DFT results

Q: What does r2SCAN give for monoclinic Ag<sub>2</sub>AlF<sub>6</sub> (silver aluminum fluoride) (P2<sub>1</sub>/c)?
A: The average Bader charge of Ag is 1.09 e, the average Bader charge of Al is 2.63 e and the average Bader charge of F is -0.80 e.

Task: estimate the r2SCAN result for Ti4C2SeS (P-6m2).
Answer: average Bader charge of Ti 1.63 e, average Bader charge of C -2.04 e, average Bader charge of Se -1.16 e and average Bader charge of S -1.29 e